First-principles data

CsCl-type YAu | optB88-vdW | unit cell volume (2 atoms): 46.21 Å³
Cd3Ga2Ge3O12 (space group Ia-3d, cubic) | r²SCAN | unit cell volume: 1822 Å³ | number of atoms in the cell: 160
Hf5AlPb2 (space group I4/mcm) | r²SCAN | unit cell volume (32 atoms): 688.6 Å³ | volume per atom: 21.52 Å³
Ca5B3O9F (space group Cm, monoclinic) | CHGNet 0.3.0 (machine-learned potential) | unit cell volume: 466.7 Å³ | number of formula units Z: 2 | volume per atom: 12.96 Å³
AgBiTe2 (space group P4/mmm) | r2SCAN+rVV10 | unit cell volume: 117.2 Å³ | number of formula units Z: 1
K2Na2Sn2Sb2IBr (space group R3m) | HSE06+D3 | unit cell volume (hexagonal axes): 955.5 Å³ | number of formula units Z: 3
RbSrSb (space group P4/nmm, tetragonal) | r2SCAN+rVV10 | unit cell volume (6 atoms): 270.1 Å³
V2C (space group P-3m1, trigonal) | AM05 | unit cell volume (3 atoms): 31.82 Å³